Calculated properties

crystal & space group & functional & Fröhlich coupling constant for electrons & Fröhlich polaron binding energy for electrons [meV] & Fröhlich polaron mass for electrons [m_0] & electronic dielectric constant used for the polaron calculation & static relative permittivity ε$_s$ entering the polaron model & ⟨ħω_LO⟩ [meV] \\
\hline
orthorhombic Rb$_2$Zn$_3$S$_4$ & Ibam & DFT-r2SCAN & 1.55 & 43.0 & 0.360 & 4.20 & 9.1 & 27 \\